First-principles data

Within DD-RSH-CAM, HgCd$_2$Se$_2$S (space group Cmc2$_1$, #36) is found to have a computed fundamental gap at the DD-RSH-CAM level of 1.59 eV.